monoclinic BiInSb₂S₆ (#8)
functional: PBEsol+D3(BJ)
conventional cell volume (20 atoms): 449.7 Å³